VFeSb (P63/mmc)
functional: DFT-PBEsol
cell volume (6 atoms): 84.67 Å³

CoIn4 (Pm-3m)
functional: rev-vdW-DF2
cell volume (5 atoms): 122.8 Å³